First-principles data

antiperovskite Fe3SnN (Pm-3m) by r²SCAN -> imaginary part of the interband dielectric function at 3 eV 12, imaginary part of the interband dielectric function at 5 eV 9.6
nickel disilicide (NiSi₂) (Fm3̄m), +4.5% shear strain between [110] and [001] by optB88-vdW -> theoretical E_gap 0.00 eV
Mg₂Sn₂AsP₃ (C2) by r2SCAN+SOC -> undoped electrical conductivity over relaxation time at 900 K 0.00028 ×10¹⁸ per Ω m s
CaScAlSiO₆ (P2₁/c), at 300 K by r²SCAN -> phononic part of the thermal conductivity for heat flow along the crystallographic a axis 6.6 W/(m K), κL along b 4.9 W/(m K), lattice thermal conductivity along the c axis 5.3 W/(m K)